r²SCAN+rVV10 gives Na2Ni4CuSn3 (I4/mmm) a unit cell volume (20 atoms) of 348.6 Å³. SevenNet-l3i5 (machine-learned potential) predicts that CsBiF4 (#123) has a unit cell volume (Z = 1) of 115.4 Å³. r²SCAN gives Y4Pt3Si (Pmm2) a unit cell volume (Z = 1) of 178.3 Å³. rev-vdW-DF2 gives Zr3SSe5 (#157) a unit cell volume of 222.8 Å³ and a number of atoms in the cell of 9. r²SCAN+rVV10 gives Tl2YNpSe4 (P2/m) a unit cell volume of 234.6 Å³, a number of formula units Z of 1 and a volume per atom of 29.32 Å³. MACE-MPA-0 (machine-learned potential) predicts that ScBiAl2O6 (#146) has a unit cell volume (hexagonal axes, Z = 3) of 337.8 Å³. r²SCAN predicts that Cr5Ga (#65) has a unit cell volume (12 atoms) of 160.0 Å³. GGA-PBEsol gives Sc3RuGa2AlZn2 (#38) a unit cell volume (Z = 2) of 306.5 Å³. r²SCANh predicts that CaHo2S4 (#62) has a unit cell volume of 653.8 Å³ and a number of atoms in the cell of 28. r²SCAN gives Sr3CaTi4O12 (Pm) a unit cell volume of 235.8 Å³ and a number of formula units Z of 1. PET-OMat-S (machine-learned potential) gives Ga4N3As (#8) a unit cell volume of 229.9 Å³ and a number of formula units Z of 2. r²SCAN+D3(BJ) predicts that HfTiSnS6 (R3) has a unit cell volume (hexagonal axes) of 585.8 Å³, a number of formula units Z of 3 and a volume per atom of 21.70 Å³.